First-principles data

HSE06 predicts that tetragonal MnPtNi₂ (space group P4/mmm) has a formation energy from the elements of -0.5 eV/atom.

r2SCAN predicts that cubic MgAgGa₄ (space group F-43m) has an Ag 4d orbital occupancy per atom of 9.8, a silver 4d band centre (filled states only, Fermi level at zero) of -4.92 eV, a Ga 4s orbital occupancy per atom of 1.2, a gallium 4s band centre (filled states only, Fermi level at zero) of -5.95 eV, a Ga 4p orbital occupancy per atom of 2.3 and a gallium 4p band centre (filled states only, Fermi level at zero) of -4.25 eV.

r2SCAN predicts that BaMgPt (space group Pnma) has a real part of the relative permittivity at 633 nm of -5.9 and an imaginary permittivity ε″ at 633 nm of 11.

r2SCAN gives RuZn5 (space group Immm) a wavelength at the reflectance minimum of 570 nm and a reflectivity at the bottom of the spectral dip of 41 %.

PBEsol predicts that trigonal Ni₂In₂Bi (space group P3m1) (remark: without LO-TO splitting) has a highest-frequency Γ mode without LO–TO splitting of 197 1/cm.

GW (G0W0@r²SCAN) gives tetragonal SnVO₄ (space group I4₁md) a calculated electronic band gap of 1.5 eV.

r2SCAN gives trigonal BaLaAu₂Sn₂ (space group P-3m1) an unscreened Drude plasma frequency ħω_p of 2.60 eV, a minimum unscreened ħω_p over polarizations of 2.17 eV, an energy of the lowest plasmon mode of 11.26 eV, a localized surface plasmon resonance quality factor −ε1/ε2 at 633 nm of 0.25, a solar absorptance of an opaque sample of 51 % and a visible light transmittance of a 10 nm film of 42 %.

r2SCAN predicts that Zr4AgIn (space group P2/m) has a unit-cell parameter a of 4.334 Å, a lattice parameter b of 4.352 Å, a cell length c of 7.257 Å, a calculated density of 7.468 g/cm³, an average nearest-neighbour interatomic distance of 3.070 Å and a mean interatomic distance between silver and its 12 nearest neighbouring atoms of 3.137 Å.